Simulation summary

We ran r2SCAN on ScP2O7 [P21] and found that its effective mass of holes at 4° to the a-axis is 2.6 m₀, its hole effective mass along b is 6.5 m₀ and its effective mass of holes at 4° to the ab-plane normal is 33 m₀.
We ran r2SCAN+U+rVV10 on MnRaCl5 [Cc] and found that its hole effective mass at 5° from [10−1] is 1.5 m₀, its hole effective mass at 6° from [101] is 12 m₀ and its hole effective mass along b is 45 m₀.
We ran r2SCAN+rVV10 on C2H6O6P2Pu [P21/c] and found that its hole effective mass along b is 8.1 m₀ and its hole mass parallel to the c-axis is 8.2 m₀.
We ran r2SCAN on SnCuLaS3 [P21/m] and found that its effective mass of holes at 20° to the a-axis is 3.3 m₀, its hole effective mass along b is 4.0 m₀ and its effective mass of holes at 20° to the ab-plane normal is 8.8 m₀.
We ran r2SCAN+rVV10 on Hg2AgRb2Cl8 [C2/m] and found that its hole effective mass along b is 2.6 m₀.
We ran r2SCAN+rVV10 on KCsGeTeS2 [C2/m] and found that its effective mass of holes at 17° to the ab-plane normal is 1.2 m₀, its hole effective mass along b is 1.2 m₀ and its effective mass of holes at 17° to the a-axis is 2.6 m₀.
We ran r2SCAN+rVV10 on C8H30N4O12P4 [P-1] and found that its hole effective mass along the a axis is 3.5 m₀.
We ran r2SCAN+rVV10 on ZrTeS4 [C2/m] and found that its effective hole mass along a direction tilted 3° from the c axis is 0.16 m₀, its hole effective mass along b is 0.41 m₀ and its mh at 3° to the (100) plane normal is 0.88 m₀.
We ran r2SCAN+rVV10 on C12H12N2O5 [P-1] and found that its mh at 21° to the (100) plane normal is 5.5 m₀, its mh* (20° from b) is 15 m₀ and its effective mass of holes at 6° to the ab-plane normal is 49 m₀.
When C9H16O4 [C2/c] is calculated with r2SCAN+rVV10, the effective mass of holes at 19° to the a-axis is 2.2 m₀ and the hole effective mass along b is 4.6 m₀.
We ran r2SCAN+rVV10 on Cs3Ge2Br4Cl3 [Imm2] and found that its hole mass parallel to the c-axis is 0.12 m₀ and its hole effective mass along the a axis is 0.15 m₀.
Measurements on HgI2 (phase not stated) find a hole mass of 1.03 m_e (single crystal, in the basal plane, 1.2 K, cyclotron resonance) and a hole mass of 1.55 m_e (along c, polaron mass, at 5 K or lower, cyclotron resonance). We ran r2SCAN+rVV10 on α-HgI2 and found that its valence-band hole effective mass within the ab plane is 0.88 m₀ and its hole mass parallel to the c-axis is 1.1 m₀.
We ran r2SCAN+U on NiTmO3 [P21/c] and found that its effective mass of holes at 15° to the ab-plane normal is 0.44 m₀, its hole effective mass along b is 1.1 m₀ and its effective mass of holes at 15° to the a-axis is 1.7 m₀.
We ran r2SCAN+U on Ca2FeVO6 [P21/c] and found that its effective mass of holes at 2° to the ab-plane normal is 2.5 m₀, its hole effective mass along b is 3.7 m₀ and its effective mass of holes at 2° to the a-axis is 4.8 m₀.
When Ca2AlOsO6 [P21/c] is calculated with r2SCAN, the effective mass of holes at 7° to the a-axis is 1.5 m₀, the hole effective mass along b is 1.6 m₀ and the effective mass of holes at 7° to the ab-plane normal is 7.2 m₀.
When TaO5P [Pnma] is calculated with r2SCAN, the hole effective mass along b is 0.95 m₀, the hole mass parallel to the c-axis is 10 m₀ and the hole effective mass along the a axis is 20 m₀.
When EuSbO4 [P21/c] is calculated with r2SCAN, the hole effective mass along b is 4.5 m₀, the effective hole mass along a direction tilted 2° from the c axis is 4.6 m₀ and the mh at 2° to the (100) plane normal is 47 m₀.
When VOHF [P212121] is calculated with r2SCAN+U, the hole mass parallel to the c-axis is 21 m₀.
When Li3GdI2Br4 [C2] is calculated with r2SCAN+rVV10, the hole effective mass along [101] is 0.38 m₀, the hole effective mass along [10−1] is 2.2 m₀ and the hole effective mass along b is 5.9 m₀.
We ran r2SCAN+U on SnCrGeO6 [P42nm] and found that its valence-band hole effective mass within the ab plane is 2.4 m₀ and its hole mass parallel to the c-axis is 3.7 m₀.
We ran r2SCAN+rVV10 on BiSn2Rb2As [P3m1] and found that its valence-band hole effective mass within the ab plane is 0.28 m₀ and its hole mass parallel to the c-axis is 10 m₀.
We ran r2SCAN+rVV10 on MnCuFr2S4 [Fddd] and found that its hole effective mass along the a axis is 0.34 m₀, its hole mass parallel to the c-axis is 7.1 m₀ and its hole effective mass along b is 31 m₀.
When Li2DyNpO6 [R-3] is calculated with r2SCAN, the valence-band hole effective mass within the ab plane is 3.2 m₀ and the hole mass parallel to the c-axis is 3.6 m₀.
We ran r2SCAN on GdYCu2O2Se2 [P4mm] and found that its valence-band hole effective mass within the ab plane is 0.64 m₀ and its hole mass parallel to the c-axis is 3.1 m₀.